Calculated properties

Ta2TiCN2 (space group P6_3/mmc, hexagonal) | r2SCAN | volume of the unit cell: 125.5 Å³ | number of atoms in the cell: 12
FePd (iron palladium) (space group P6_3/mmc, hexagonal) | SevenNet-0 (machine-learned potential) | volume of the unit cell (Z = 2): 55.93 Å³
Ni2Rb2O5 (space group C2, monoclinic) | r2SCAN+U | volume of the unit cell (Z = 2): 306.0 Å³
Zn2CuAg (space group R-3m, rhombohedral) | MACE-MPA-0 (machine-learned potential) | volume of the unit cell (hexagonal axes): 178.2 Å³ | number of formula units Z: 3
Pb2SeTe (space group P3m1) | r2SCAN | volume of the unit cell: 161.0 Å³ | number of formula units Z: 1
CoNi2Si6 (space group Immm) | SevenNet-l3i5 (machine-learned potential) | volume of the unit cell: 235.2 Å³ | number of formula units Z: 2
Os4Ni2Sc3 (space group Cmcm, orthorhombic) | r2SCAN | volume of the unit cell: 1122 Å³ | number of atoms in the cell: 72
beta-trigermanium tetranitride (space group P6_3/m, hexagonal) | PET-OMat-S (machine-learned potential) | volume of the unit cell: 177.8 Å³ | number of formula units Z: 2 | volume per atom: 12.70 Å³
TiZr2O4 (space group Fmmm, orthorhombic) | r2SCAN | volume of the unit cell: 328.9 Å³ | number of formula units Z: 4
rock salt tin(II) selenide (space group Fm-3m, cubic) | BEEF-vdW | volume of the unit cell: 230.0 Å³ | number of formula units Z: 4 | volume per atom: 28.75 Å³
ZrIr2Si2 (space group I4/mmm) | r2SCAN | volume of the unit cell: 154.7 Å³ | number of formula units Z: 2
Ag2InGaTeSe3 (space group P1) | PBEsol | volume of the unit cell: 216.7 Å³ | number of formula units Z: 1
MnCaP4O12 (space group C2/c, monoclinic) | r2SCAN+U | volume of the unit cell (72 atoms): 964.1 Å³
WCdSr2O6 (space group P2_1/c, monoclinic) | r2SCAN | volume of the unit cell: 273.2 Å³ | number of formula units Z: 2
BaCuNiAs2 (space group I-4m2) | SevenNet-l3i5 (machine-learned potential) | volume of the unit cell: 205.9 Å³ | number of atoms in the cell: 10
Ba2ZrNbO6 (space group Fm-3m) | r2SCAN | volume of the unit cell: 572.5 Å³ | number of atoms in the cell: 40 | volume per atom: 14.31 Å³
Al2Au2SSe3 (space group C2, monoclinic) | PBEsol | volume of the unit cell: 358.4 Å³ | number of atoms in the cell: 16
Mg2CaLi4Si2N6 (space group P-1, triclinic) | r2SCAN | volume of the unit cell: 158.7 Å³ | number of formula units Z: 1 | volume per atom: 10.58 Å³
Au5La (space group P6/mmm, hexagonal) | SCAN+rVV10 | volume of the unit cell (Z = 1): 122.1 Å³
Tb4Ca5Ge10 (space group Amm2, orthorhombic) | r2SCAN | volume of the unit cell: 891.1 Å³ | number of atoms in the cell: 38
Ta3Pt4C (space group P4mm) | r2SCAN | volume of the unit cell (80 atoms): 1195 Å³
LiFe3NiP12 (space group R-3) | r2SCAN | volume of the unit cell (hexagonal axes, 51 atoms): 696.1 Å³
Sb4N6Se (space group Pnnm) | r2SCAN | volume of the unit cell: 466.0 Å³ | number of formula units Z: 2
InSbSiSe5 (space group P2_1/c, monoclinic) | r2SCAN+rVV10 | volume of the unit cell (32 atoms): 931.5 Å³ | volume per atom: 29.11 Å³